| crystal | space group | theory | result |
|---|---|---|---|
| TaCaNO₂ | I4/mcm, tetragonal | PET-OMat-S (machine-learned potential) | volume of the conventional unit cell (Z = 4) 249.2 Å³ |
| Pd4GeSi | P4/mmm | r2SCAN | cell volume V 95.37 Å³; number of formula units Z 1 |
| GeTi | Pm-3m | PBE | unit cell volume (Z = 1) 32.83 Å³ |
| LuY₃B₄ | Cm, monoclinic | PET-OMAD-S (machine-learned potential) | unit cell volume (Z = 2) 275.4 Å³ |